Calculated properties

r²SCAN+rVV10 predicts that Fr2SnCl4 [I4/mmm, #139] has an E_hull of 21 meV per atom, a crystallographic density Dx of 4.42 g/cc and a formation enthalpy with spin-orbit coupling of -1.832 eV per atom.
r²SCAN+rVV10 gives Pm-3m SrHg(110) on R3m GeTe(11-20) (remark: this method failed a lab check: work of separation) a W_sep of 1.25 J/m2.
r²SCAN+rVV10 shifted to the HSE06 gap gives RbInPo2 [I4/mcm] an ordinary refractive index at 589 nm of 3.57 and a refractive index nc at 589 nm of 4.00.
r²SCAN+rVV10 predicts that C6H3ClN2O5 [P2_1, #4] has a mean Bader basin volume V_Bader of C of 9.2 Å^3, a mean Bader basin volume V_Bader of H of 3.8 Å^3, a mean Bader basin volume V_Bader of O of 15.8 Å^3, a mean Bader basin volume V_Bader of N of 7.2 Å^3 and a mean Bader basin volume V_Bader of Cl of 29.3 Å^3.
DD-RSH-CAM predicts that chlorine substituting for oxygen (ClO) in benchrotrene [P2_1/m, #11] (Wyckoff position 4f (0.43, 0.06, 0.28)) has a (+/0) donor level above the valence band of 2.49 eV, a (+/0) donor level below the conduction band of 3.42 eV, a (0/−) acceptor level above the valence band of 4.91 eV and a (0/−) acceptor level below the conduction band of 1.00 eV.
r2SCAN gives Y2Cu3Zn [Fmmm] an interband imaginary permittivity ε″ at 3 eV of 6.7 and an interband imaginary permittivity ε″ at 5 eV of 4.7.
r2SCAN predicts that a Sn/ZrO2 stack (remark: a learned potential made the glass; this method failed a lab check: effective work function on HfO₂) has an EWF of 4.125 eV.
PBEsol gives MgMo2O4 [Fd-3m] (at 6 GPa) (remark: without LO-TO splitting) a highest phonon wavenumber at q = 0 (without LO–TO splitting) of 780 cm-1.
r²SCAN+DMFT at 600 K with J = 0.32 eV and a fixed double counting, paramagnetic predicts that PdVSe4 [R-3m, #166] (j: 0.32, double counting: fixed, bands: r2scan, kelvin: 600) has an Eg (DMFT, paramagnetic) of 0.0 eV, a maximum persistent local magnetic moment along one axis in the paramagnetic state (DMFT) of 0.55 μ_B and a largest single-axis instantaneous local moment from dynamical mean-field theory of 1.71 μ_B.
MS-B86bl predicts that PtAlGe [F-43m] (remark: doubtful: the cell may not be fully relaxed) has an average volume per atom of 17.5 Å³/atom.
r²SCAN+rVV10 gives Pr2NBrCl2 [Ibam, #72] a formation energy per atom of -2.33 eV per atom.
r²SCAN and HSE06 predicts that Gd3ScO6 [Cmc21] has a C44 of 49.0 GPa, a C55 of 54.4 GPa and a C66 of 39.5 GPa.
r2SCAN predicts that double perovskite Sr2YBiO6 (temp. 600 K) has a lattice thermal conductivity of 1.9 W m⁻¹ K⁻¹, a monoisotopic lattice thermal conductivity of 1.9 W m⁻¹ K⁻¹, a lattice thermal conductivity of a polycrystal with 100 nm grains of 1.6 W m⁻¹ K⁻¹, a lattice thermal diffusivity αL of 0.72 mm²/s, a heat capacity at constant volume (Cv) of 2.65 MJ/(m³ K) and a Cv-weighted anharmonic phonon linewidth as % of frequency of 6.7.
r2SCAN gives Ca5Ge3O11 [P-1, #2] a highest phonon frequency ω_max of 848 cm-1, a maximum longitudinal phonon frequency at the Gamma point of 848 cm-1, a ⟨ωph⟩ of 355 cm-1, a θD (from mean phonon frequency) of 681 K, a width of the widest forbidden frequency range between phonon bands of 146 cm-1 and a zero-point vibrational energy of 66.1 meV per atom.
r²SCAN+U+rVV10 predicts that FeTa3O6F6 [P-1] has a computed Eg (direct) of 2.24 eV.
r2SCAN predicts that Ba2Rh4Sn3Bi [P-4m2, #115] has a Fermi-level DOS including spin-orbit effects of 0.58 per eV per atom.
HSE06 predicts that titanite-type CaGe2O5 [C2/c, #15] has a computed electronic band gap of 4.73 eV.
r²SCAN+rVV10 predicts that NaSc12Zr9S24 [P-62m] has a magnetization M of 0.00 Bohr magnetons per atom.
r2SCAN predicts that a (010)-oriented surface of orthorhombic bismuth vanadium tetraoxide (top layer 2 O, then Bi) has a mean in-plane tensile surface stress of 0.6 N/m.
r2SCAN predicts that Ag2Au3Zn4 [C2/m, #12] has an interband imaginary permittivity ε″ at 3 eV of 8.8 and an interband imaginary permittivity ε″ at 5 eV of 3.6.
r²SCAN+rVV10 predicts that K2Ba [P6_3/mmc, #194] (remark: the magnetic order is undecided) has a largest site-resolved magnetic moment of 0.05 μ_B and a magnetisation μ0M of 0.01 T.
r²SCAN+rVV10 predicts that Cs3GaTe3 [C2/m] has an average volume per atom of 46.0 Å³/atom.
r²SCAN+rVV10 with HSE06 band edges gives arsenic substituting for selenium (AsSe) in InSe3 [P1, #1] (crystallographic site 1a located at 0.98, 0.73, 0.35) (remark: further charges may be stable) an unpaired electron number in the q = 0 state of 1 and an unpaired electron number in the q = -1 state of 0.00.
r2SCAN gives Na3Y3TeS8 [R-3m, #166] an E_hull of 17 meV per atom, an atomisation energy per atom of 4.47 eV per atom, a crystallographic density Dx of 3.31 g/cc and a formation enthalpy with spin-orbit coupling of -1.696 eV per atom.